Calculated properties

V2SrO6 (P-31m, No. 162)
functional: TM
unit cell volume: 115.1 Å³
number of atoms in the cell: 9

Cs3Cr2Br7 (I4/mmm)
functional: r2SCAN+U+rVV10
unit cell volume: 791.0 Å³
number of formula units Z: 2

CuIr4B3 (Pmmm, No. 47)
functional: r2SCAN
unit cell volume (Z = 2): 180.5 Å³

AlTaO4 (C2/m)
functional: PBE
unit cell volume (Z = 4): 287.1 Å³
volume per atom: 11.96 Å³

Ta (Cccm, No. 66)
functional: r2SCAN
unit cell volume (12 atoms): 221.3 Å³

Hg2MoSe2 (P-3m1)
functional: HSEsol
unit cell volume: 216.9 Å³
number of formula units Z: 2

CaZnSnN2 (Pbcn)
functional: r2SCAN
unit cell volume: 586.8 Å³
number of atoms in the cell: 40

RbHS (P21/m, No. 11)
functional: HSE06
unit cell volume (Z = 2): 163.4 Å³